DFT results

1. NaInO2 [R3m]: LDA (VWN) calculated lowest direct bandgap 1.839 eV; vs measured: NaInO2 (R-3m): band gap 3.9 eV (powder)
2. PrRhNiPbSb [P4/nmm]: WC DOS within ~0.2 eV of EF 3.590 states/eV per atom, spin polarization near EF 82.13 %, maximum atom-resolved spin moment 2.074 μB
3. La2CuAl [P21/m]: DFT-r2SCAN Bader partial charge averaged over La sites 1.07 e, Bader partial charge averaged over Cu sites -1.86 e, Bader partial charge averaged over Al sites -0.27 e
4. GeVTe6(100) slab [C2/m], 2 Te termination above 2 Te and Te: r2SCAN+rVV10 surface energy σ 0.18 J m-2
5. NaN3 [I4/mcm]: DFT-r2SCAN ρ 2.17 g/cc, formation energy ΔEcp relative to the most competing phases 21 meV per atom, cohesive energy 3.97 eV per atom; vs measured: NaN3 (F5_1, trigonal, R-3m): density 1.846 g/cm³
6. ZnAlAsS [R3m]: r2SCAN + SOC intrinsic carrier density at 900 K 5.4e+14 cm^-3
7. BiTaO4(101) slab [Pnna], Bi termination above O, from the bulk band edges: DFT-r2SCAN E_vac − E_VBM 5.82 eV
8. Ca5Au3 [P63/mcm]: DFT-r2SCAN visible light transmission (VLT) through a 10 nm film 43 %, width of the hyperbolic region 0.00 eV, mean imaginary part of the interband dielectric function from 800 to 2500 nm 35
9. Na3Mn2ZrTe6 [C2/m]: DFT-HSE06 calculated energy gap for one spin direction 1.32 eV
10. Ca3Zn3Al8 [Immm]: DFT-r2SCAN modulus of elasticity in shear 38.6 GPa, Young modulus 95.6 GPa, Poisson's ratio 0.24, ρ 3.23 g/cc, bulk modulus 60.8 GPa, AU 0.49
11. stannite Cu2CdSiTe4 [I-42m], temperature: 300: DFT-r2SCAN LTC in the direction of easiest heat flow at 300 K from the phonon Boltzmann equation at the r2SCAN level 5.19 W/m·K, average LTC at 300 K excluding isotope scattering, from r2SCAN Boltzmann transport calculations 4.95 W/m·K, fractional four-phonon contribution to the inverse lifetime of heat-carrying phonons at 300 K from Boltzmann transport theory at the r2SCAN level 16.3 %, phonon mean free path at 50% cumulative lattice thermal conductivity at 300 K (BTE, r2SCAN) 111.3 nm, phononic thermal conductivity κph parallel to the crystallographic a axis at 300 K from the BTE at the r2SCAN level 5.19 W/m·K, lattice thermal cond. κ_latt ∥ b (T = 300 K, r2SCAN, Boltzmann eq.) 5.19 W/m·K
12. KGaUBr6 [P-31c]: r2SCAN+U ΔE_hull 102 meV per atom, ρ 3.93 g/cc
13. K2Ba3Br8 [Cmmm]: r2SCAN+rVV10 shifted to the HSE06 gap refractive index for 589 nm light polarised parallel to the a-axis 1.78, refractive index n along [010] at λ = 589 nm 1.76, refractive index nc at 589 nm 1.78
14. LaNiZn [C2/m]: DFT-r2SCAN elastic constant C11 80.0 GPa, elastic constant C12 54.2 GPa, elastic constant C13 32.8 GPa, elastic constant C22 115 GPa, elastic constant C23 47.3 GPa, elastic constant C33 103 GPa
15. Im-3m Nb(110) on R3c ZnSnO3(11-20): r2SCAN+rVV10 (remark: this method failed a lab check: work of separation) work of separation (WoS) 4.20 J m-2
16. Ba5In4Te4S7 [Imm2]: r2SCAN+rVV10 K/μ 2.14, longitudinal sound velocity vL 3.47 km/s, S-wave velocity VS 1.86 km/s, average sound velocity 2.08 km/s, Debye temperature (ΘD) 196 K, minimum lattice thermal conductivity κ_min 0.40 W/m·K
17. Ag3SbSe2S2 [C2], N_{S} defect: DD-RSH-CAM (remark: further charges may be stable) trap level Et − Ev (-1/+1) 0.44 eV, trap depth Ec − Et (-1/+1) 0.82 eV
18. francisite-type BiCu3O2(SeO3)2Br: r2SCAN+U+rVV10 enthalpy of formation -0.98 eV per atom
19. C13H8CuF3N2Se [C2/m]: r2SCAN+rVV10 average electron effective mass 2.30 m0
20. Sr2RhPdAl4 [Amm2]: DFT-r2SCAN 400–700 nm absorption cross section per volume of a sphere in water in the small-particle limit 30 μm²/μm³, 700–1350 nm absorption cross section per volume of a sphere in water in the small-particle limit 6.4 μm²/μm³
21. KSn2Br5 [I4/mcm]: r2SCAN+rVV10 maximum phonon frequency 188 cm^-1, highest zone-center longitudinal optical phonon frequency 187 cm^-1, average phonon frequency ⟨ω⟩ 85 cm^-1, Debye temperature from the mean phonon frequency 164 K, widest phononic band gap 0 cm^-1, E_ZPE 15.9 meV per atom
22. HfFe2In [P4/mmm]: MS0 DOS within ~0.2 eV of EF 0.528 states/eV per atom, mean magnitude of the group velocity on the Fermi surface 4.352 10⁵ m/s, spin polarization near EF -1.06 %, maximum atom-resolved spin moment 2.189 μB
23. CsMgAl2F9 [C2/c]: DFT-r2SCAN ρ 3.86 g/cc, cohesive energy 5.14 eV per atom
24. V12AlSb3 [Pmmm]: DFT-r2SCAN antimony 5p occupation number per atom 3.7, occupied Sb 5p band center relative to the Fermi level -4.39 eV
25. Ni2Fe3Te4 [C2/m]: r2SCAN, with faces that a learned potential relaxed and DFT didn't E_form of a 5 nm particle from MLFF-relaxed slabs not re-relaxed in DFT -0.001 eV per atom
26. TaNb2W [P2/m]: DFT-r2SCAN lightness (L*) 79, color coordinate a* 0.00, colour coordinate b* 1, CIE 1976 a,b chroma 1
27. CoCrSbO6 [P42nm]: r2SCAN+U mean phonon frequency ⟨ω⟩ for Co atoms 327 cm^-1, mean phonon frequency ⟨ω⟩ for Cr atoms 335 cm^-1, mean phonon frequency ⟨ω⟩ for Sb atoms 231 cm^-1, mean phonon frequency ⟨ω⟩ for O atoms 493 cm^-1
28. monoclinic Cu2SiS3 [Cc]: DFT-r2SCAN elastic constant C44 35.0 GPa, elastic constant C55 32.8 GPa, elastic constant C66 42.9 GPa, elastic constant C15 12.6 GPa, elastic constant C25 -14.4 GPa, elastic constant C35 -1.1 GPa
29. Ca(N3)2 [Fddd], p-type carriers: r2SCAN + SOC absolute Seebeck coefficient S(T = 600 K) at doping level N = 1e+18 cm⁻³ 856 μV/K, absolute Seebeck coefficient S(T = 600 K) at doping level N = 1e+19 cm⁻³ 657 μV/K, absolute Seebeck coefficient S(T = 600 K) at doping level N = 1e+20 cm⁻³ 459 μV/K, absolute Seebeck coefficient S(T = 600 K) at doping level N = 1e+21 cm⁻³ 258 μV/K
30. Sr2Ga2S5(001) slab [Pbca], a half layer of Sr termination above a half layer of Sr and S, from the bulk band edges: DFT-HSE06 CBM depth below vacuum 1.66 eV
31. K3VO4·7H2O [P21]: DFT-r2SCAN enthalpy of formation -1.43 eV per atom
32. C17H19ClN2O [P-1]: r2SCAN + SOC spin-splitting energy ΔE (VB) 0.00 meV, VB spin-splitting coefficient α 0.00 eV Å, conduction-band spin splitting 0.00 meV, SOC-induced spin-splitting parameter α (conduction band) 0.00 eV Å